First-principles data

Compound, Space group, Method, Cell volume (30 atoms) [Å³], Volume per atom [Å³]
GaAl2La3Ca6N3, #12, DFT (PBEsol), 702.9, 23.43